DFT results

Calculations on Pd₅CuP (palladium copper phosphide) (space group P4/mmm) with LDA yield a unit cell volume of 96.79 Å³, a number of atoms in the cell of 7 and a volume per atom of 13.83 Å³.
Calculations on the Fe-Pt-Ni compound FePtNi₆ (space group P4/mmm) with PBE yield a conventional cell volume (8 atoms) of 93.33 Å³ and a volume per atom of 11.67 Å³.